DFT results

Calculations on La$_{4}$Os$_{6}$O$_{19}$ [I23, #197] with r2SCAN meta-GGA yield a permittivity at 633 nm (ε1) of 4.9 and a permittivity at 633 nm (ε2) of 1.8.

With r2SCAN meta-GGA, we obtain for LaNiPdSbAs [P4/nmm, #129] a permittivity at 633 nm (ε1) of 1.3 and a permittivity at 633 nm (ε2) of 16.

With r2SCAN meta-GGA, we obtain for LaMg$_{2}$Zn$_{2}$Ga$_{2}$ [R$\bar{3}$m, #166] a permittivity at 633 nm (ε1) of 8.4 and a permittivity at 633 nm (ε2) of 25.

Calculations on dicalcium silicide [P6$_{3}$/mmc, #194] with r2SCAN meta-GGA yield a permittivity at 633 nm (ε1) of 16 and a permittivity at 633 nm (ε2) of 20.

With r2SCAN meta-GGA, we obtain for LaRuSn$_{2}$ [Cmcm, #63] a permittivity at 633 nm (ε1) of 0.14 and a permittivity at 633 nm (ε2) of 11.

Calculations on CeHf$_{3}$N$_{4}$ [R$\bar{3}$m, #166] with r2SCAN meta-GGA yield a permittivity at 633 nm (ε1) of -12 and a permittivity at 633 nm (ε2) of 9.4.

With r2SCAN meta-GGA, we obtain for PdAg$_{2}$Au [I4/mmm, #139] a permittivity at 633 nm (ε1) of -7.6 and a permittivity at 633 nm (ε2) of 12.

Calculations on YRhIrB$_{2}$ [I$\bar{4}$m2, #119] with r2SCAN meta-GGA yield a permittivity at 633 nm (ε1) of 4.4 and a permittivity at 633 nm (ε2) of 14.

Calculations on Pd2ErGe [Pnma, No. 62] with r2SCAN meta-GGA yield a permittivity at 633 nm (ε1) of 3.7 and a permittivity at 633 nm (ε2) of 24.

With r2SCAN meta-GGA, we obtain for Ca$_{8}$PtZn$_{2}$ [C2/m, #12] a permittivity at 633 nm (ε1) of -7.1 and a permittivity at 633 nm (ε2) of 8.8.

Calculations on TiVSi2As2 [P4mm] with r2SCAN meta-GGA yield a permittivity at 633 nm (ε1) of 21 and a permittivity at 633 nm (ε2) of 23.

Calculations on Ca$_{2}$Ni$_{6}$AlSi [R$\bar{3}$, #148] with r2SCAN meta-GGA yield a permittivity at 633 nm (ε1) of -2.3 and a permittivity at 633 nm (ε2) of 17.